When Ir2CoScB (P4/mmm, tetragonal) is calculated with r2SCAN, the main component Vzz of the EFG tensor at Sc is -1.91 ×10²¹ V/m², the EFG asymmetry parameter η at the Sc site is 0.00, the magnitude of the Sc quadrupole coupling constant is 10.2 MHz, the Sc NQR frequency ν_NQR (highest line) is 2.18 MHz, the main component Vzz of the EFG tensor at Co is -4.20 ×10²¹ V/m² and the EFG asymmetry parameter η at the Co site is 0.00.